DFT results

Crystal, Space group, System, Method, Remark, Result
orthorhombic dibarium silicide, #62, "(100)-oriented surface, Ba-terminated, with Ba beneath", DFT (r2SCAN), -, surface energy γ 0.57 J m-2
cubic Hf4Co7Ge6, #229, "Ni-on-Co substitution (6-fold site), 14.3% Ni-doped", r²SCAN+SOC, -, DOS within ~0.4 eV of E_F 0.545 states/eV per atom
tetragonal K2TiI2Cl4, #139, -, r²SCAN+rVV10, -, energy above the convex hull 23 meV/atom; cohesive energy of the solid 3.48 eV per atom; mass per unit volume 3.17 g cm⁻³; energy of formation including the spin-orbit interaction -1.814 eV per atom
triclinic V2Si2O7, #2, -, r²SCAN+U, -, Bader volume averaged over V sites 8.7 Å3; Bader volume averaged over Si sites 2.7 Å3; Bader volume averaged over O sites 13.7 Å3
tetragonal CaRuIn5, #123, -, DFT (r2SCAN), -, resistivity–mean free path product along the worst axis 19.4 ×10⁻¹⁶ Ω m²
AuSiNS, P4/nnc, -, r²SCAN+rVV10, -, net magnetic moment μ 0.00 Bohr magnetons per atom
kesterite Cu2BeSnS4, -, "bands: hse06, direction: fastest, kelvin: 300, field: 100, length: 50, height: 0.65", "ensemble Monte Carlo (on r²SCAN's valleys corrected by HSE06, with an input set by hand)", with an input chosen by hand, μ_e along the field (Monte Carlo) 690 cm²/Vs
monoclinic Sc3IrC4, #12, -, DFT (r2SCAN), -, imaginary part of the dielectric constant due to interband transitions at 3 eV 12; imaginary part of the dielectric constant due to interband transitions at 5 eV 8.0
monoclinic C10H22Cl2CuN2, #5, -, r²SCAN+rVV10 shifted to the HSE06 gap, -, absorption threshold for vertical transitions at α = 1 μm⁻¹ 3.07 eV; theoretical optical absorption onset relative to E_g 0.05 eV; absorption threshold for vertical transitions at α = 10 μm⁻¹ 3.07 eV; optical absorption coefficient for vertical transitions at a wavelength of 589 nm 0.00 per μm; ideal solar conversion efficiency of a 0.5 micron thick PV cell without phonon-assisted absorption 0.8 %
tetragonal Cd2Zn3S4Se, #119, -, PET-MAD-S 1.6 (machine-learned potential), -, lowest optical phonon frequency at Γ (imaginary shown as negative) 29.87 cm^-1; isotropic average of the lattice thermal conductivity tensor at 300 K 4.603 W/(m K); κ_ph(300 K) perpendicular to the c axis 5.597 W/(m K); average κ_L at 300 K (isotopically pure) 4.726 W/(m K)
orthorhombic Be2PN3, #36, -, DFT (r2SCAN), -, Fröhlich electron–LO-phonon coupling constant α for the conduction band 0.90; Fröhlich polaron binding energy for electrons 118.8 meV; Fröhlich polaron mass for electrons 0.677 m0; hole Fröhlich coupling constant α 1.21; binding energy of the large hole polaron 160.0 meV; hole large-polaron effective mass 1.302 m0
orthorhombic Mg2HgS3, #43, "F-on-S substitution, 16b site (0.01, 0.08, 0.88), under growth conditions most favorable to the defect", r²SCAN with HSE06 band edges, -, "formation energy (charge +1, Fermi level at VBM) -0.62 eV; formation energy (charge -1, Fermi level at VBM) 3.30 eV; formation energy (charge -2, Fermi level at VBM) 6.64 eV; formation energy (charge -3, Fermi level at VBM) 9.59 eV"